Simulation summary

Calculations on Zr2Ru5GaB2 in P4/mbm, #127 with r2SCAN yield a quadrupole coupling size (Ga) of 14.3 MHz, a highest NQR line (Ga) of 7.13 MHz, a field gradient Vzz (B) of 0.15 ×10²¹ V/m², a field gradient's asymmetry (B) of 0.49, a quadrupole coupling size (B) of 0.143 MHz and a highest NQR line (B) of 0.074 MHz. Calculations on Pt5Ag in P4/mmm, #123 with LDA yield a density of states within about 0.4 eV of the Fermi level of 1.253 states/eV per atom. Calculations on NiTiO3 in R3c (at 300 K) with r²SCAN+U yield a frequency below which heat is carried (50%) of 88 cm-1 and a frequency below which heat is carried (90%) of 238 cm-1. With r2SCAN, we obtain for La2Cu3InGe4 in P-4m2, #115 an interband ε2 (0.5 eV) of 46, an interband ε2 (0.75 eV) of 36, an interband ε2 (1 eV) of 28, an interband ε2 (1.25 eV) of 28, an interband ε2 (1.5 eV) of 27 and an interband ε2 (2 eV) of 23. Calculations on V substituting for Cr (site 1 of 2) in AgBiCr2O8 in I-4 (1 in 8) with HSE06 (remark: doubtful: it includes the strain energy of another functional's geometry) yield a substitution energy of -1.49 eV. Calculations on ordered SrMg0.5Zn0.5 in P4/mmm, #123 with r2SCAN yield a colour CIELAB (L*) of 83, a colour CIELAB (a*) of -5, a colour CIELAB (b*) of 1 and a colour CIELAB (C*) of 5. With HSE12, we obtain for Au5Sn4 in I4/m, #87 a density of states within about 0.2 eV of the Fermi level of 0.334 states/eV per atom. With HSE06, we obtain for Ba2Pu3O8 in C2/m, #12 a calculated band gap of 2.62 eV. With r2SCAN, we obtain for Pd5Au4In in P4/mmm a mean interband ε2 from 800 to 2500 nm of 37. With r2SCAN, we obtain for La2Rh2PdSi3 in Amm2, #38 an elastic constant (C11) of 213 GPa, an elastic constant (C12) of 93.0 GPa, an elastic constant (C13) of 97.2 GPa, an elastic constant (C22) of 200 GPa, an elastic constant (C23) of 85.6 GPa and an elastic constant (C33) of 200 GPa. With r2SCAN, we obtain for Ca6CuIn5 in Cmmm, #65 a volume of 27.3 Å³ per atom. Calculations on Y16Si48N in P4mm, #99 (non-spin-polarized) with r2SCAN yield a formation energy of -0.30 eV per atom. Calculations on Hf4BiSbP2 in P-6m2 with r2SCAN yield a field gradient Vzz (Bi) of -10.6 ×10²¹ V/m², a field gradient's asymmetry (Bi) of 0.00, a quadrupole coupling size (Bi) of 108 MHz, a highest NQR line (Bi) of 18.0 MHz, a field gradient Vzz (Sb) of -4.08 ×10²¹ V/m² and a field gradient's asymmetry (Sb) of 0.00. Calculations on HfZr2Ni2Pd2As4 in Pm with r2SCAN yield a shear modulus of 62.1 GPa, a Young's modulus of 162 GPa, a Poisson ratio of 0.31, a density of 8.74 g/cm³, a hydrostatic bulk modulus of 138 GPa and a universal anisotropy index of 0.11. With r²SCAN+U+rVV10, we obtain for KFe2PdBr8 in Cm, #8 a hole mass (at 3° from a) of 2.6 m_e, a hole mass (along b) of 2.9 m_e and a hole mass (at 3° from the normal to the ab plane) of 5.7 m_e. With r2SCAN, we obtain for Sr2FeO3S in P4/nmm a permittivity at 633 nm (ε1) of 3.8 and a permittivity at 633 nm (ε2) of 7.5. Calculations on thiospinel CuIr2S4 with r2SCAN yield a phonon energy below which half of the resistivity at 77 K lies of 11 meV. Calculations on K2Ca2SbBi in P4mm with AK13 yield a mean electronic relative permittivity of 4.974 and a long-wavelength refractive index (mean over directions) of 2.230. With r2SCAN, we obtain for antiperovskite Lu3InN a reflectance (450 nm) of 50 %, a reflectance (550 nm) of 50 %, a reflectance (633 nm) of 51 % and a reflectance (650 nm) of 52 %. Calculations on HgIn2F2 in I4/mmm with r2SCAN yield a daylight through a 10 nm film of 30 %, a width of hyperbolic range of 0.00 eV and a mean interband ε2 from 800 to 2500 nm of 0.08. With r2SCAN, we obtain for Sc3RhInAl2Ge2 in Amm2 (remark: metallic, and in good metals electrons carry most of the heat) a bulk over shear modulus of 1.48, a longitudinal sound speed of 6.04 km/s, a transverse sound speed of 3.60 km/s, a mean sound speed of 3.99 km/s, a Debye temperature of 452 K and a minimum lattice thermal conductivity of 1.1 W/(m K). Calculations on RbLaIn2Br6 in R3, #146 with r²SCAN+rVV10 yield an electron mass (in the ab plane) of 32 m_e and an electron mass (along c) of 45 m_e. Calculations on RbCdInBr6 in P312 with optPBE-vdW yield a volume of 36.7 Å³ per atom. Calculations on SrPd2SnSb in P4/nmm, #129 with r2SCAN yield a mean Bader basin volume (Sr) of 19.4 Å³, a mean Bader basin volume (Pd) of 23.0 Å³, a mean Bader basin volume (Sn) of 24.0 Å³ and a mean Bader basin volume (Sb) of 26.3 Å³.